First-principles data

With GGA-PBEsol, we obtain for Be2TeSe (I-42d) (compare: mixture) a PBEsol band gap of 2.05 eV.